Calculated properties

* SrGa$_{2}$SnO$_{6}$ [R$\bar{3}$, rhombohedral], temp. 600 K: r²SCAN median mean free path of heat carriers 18 nm, median group velocity of heat-carrying phonons 3.6 km/s, median relaxation time of heat-carrying phonons 4.7 ps
* Ag$_{2}$GeF$_{7}$ [C2/c, monoclinic]: r²SCAN average Bader charge of Ag 1.08 e, average Bader charge of Ge 2.78 e, average Bader charge of F -0.71 e
* Ac$_{3}$AuSiS$_{7}$ [P6$_{3}$, hexagonal]: r²SCAN+rVV10 energy above the convex hull 0.0 meV/atom, atomisation energy per atom 5.37 eV per atom, D$_{calc}$ 6.37 g/cm^3, ΔH$_{f}$ (incl. SOC) -1.893 eV per atom
* Ti$_{2}$PdAl$_{3}$ [P6$_{3}$/mmc, hexagonal]: r²SCAN number of 3d electrons per titanium atom in filled states 2.8, centre of gravity of the occupied Ti 3d states with respect to the Fermi energy -1.50 eV, number of 4d electrons per palladium atom in filled states 9.3, centre of gravity of the occupied Pd 4d states with respect to the Fermi energy -4.25 eV, number of 3p electrons per aluminum atom in filled states 2.5, centre of gravity of the occupied Al 3p states with respect to the Fermi energy -3.53 eV
* titanium mononitride: r²SCAN D$_{calc}$ 5.39 g/cm^3, E$_{compound}$ − E$_{competing}$ phases -66 meV/atom, total DOS at the Fermi energy 0.41 per eV per atom [experiment: density 5.44 g/cm³ (cubic, theoretical (X-ray) density)]
* HfZrCu [P4/nmm], (103) surface: r²SCAN work function φ 3.99 eV
* SrSiN$_{2}$ [P2$_{1}$/c, monoclinic], missing nitrogen atom (V$_{N}$), at (0.29, 0.09, 0.92) on a 4e lattice site: r²SCAN with HSE06 band edges ZPL position for hole capture by a center of charge 0 3.09 eV, Franck–Condon relaxation energy on hole trapping by the 0 charge state 1.09 eV, avg. phonon energy (h⁺ capture at q = 0) 57 meV, lower bound to the Huang-Rhys S factor for hole capture at a centre in charge state 0 19.2, classical energy barrier for hole capture by multiphonon emission at charge 0 0.92 eV, peak emission energy E$_{em}$ for hole capture at charge 0 (if radiative) 2.00 eV
* ZrCo2SiB [I4mm]: r²SCAN R(450 nm) 44 %, R(550 nm) 48 %, R(633 nm) 52 %, R(650 nm) 53 %
* gamma-aluminium hydride, temp. 300 K: r²SCAN phononic part of the thermal conductivity for heat flow along the crystallographic a axis 8.4 W/mK, κ$_{L}$,b 12 W/mK, lattice part of the thermal conductivity along c 24 W/mK
* ordered LaAs$_{0.4}$P$_{0.4}$Sb$_{0.2}$ [C2/m, monoclinic]: PBEsol calculated E$_{gap}$ 0.00 eV
* TiNb$_{2}$Si$_{2}$ [P4/mbm, tetragonal]: r²SCAN 3d-projected local density of states at the Fermi level per eV per titanium atom 0.47, 4d-projected local density of states at the Fermi level per eV per niobium atom 0.29, 3p-projected local density of states at the Fermi level per eV per silicon atom 0.047
* Y$_{2}$CoMnO$_{6}$ [P2$_{1}$/c, monoclinic]: r²SCAN+U heat capacity per unit mass at 300 K 0.508 J/g·K
* Ac$_{3}$Ga$_{6}$O$_{14}$ [P321, trigonal]: r²SCAN total spin magnetic moment with spin-orbit coupling 0.98 μB per formula unit
* Hg$_{2}$Ge$_{2}$P$_{3}$Bi [C2, monoclinic]: PBEsol Hill-averaged shear modulus G$_{H}$ 25.87 GPa, modulus of elasticity (Hill average) 67.99 GPa, Voigt-Reuss-Hill Poisson ratio ν$_{VRH}$ 0.314, aggregate compressional wave velocity V$_{P}$ 3.656 km/s, polycrystalline transverse sound velocity 1.904 km/s, Debye characteristic temperature from elastic data 217.9 K
* TaPd$_{14}$Cu [P4/mmm, tetragonal]: r²SCAN lightness in the CIE L*a*b* color space 84, redness (a*) 1, CIELAB yellow-blue coordinate b* 3, CIE 1976 a,b chroma 3
* CoBO3 [Ama2]: r²SCAN (remark: without scattering by spins) κ$_{ph}$,a (300 K, r2SCAN BTE) 46.89 W/mK, κ$_{lat}$,b (300 K, BTE, r2SCAN) 22.35 W/mK, r2SCAN BTE lattice thermal conductivity along c at 300 K 16.78 W/mK, isotopically pure average lattice thermal conductivity at 300 K (r2SCAN, BTE) 28.82 W/mK, r2SCAN Boltzmann-transport lattice thermal conductivity κ$_{l}$ along the best-conducting direction at 300 K 46.89 W/mK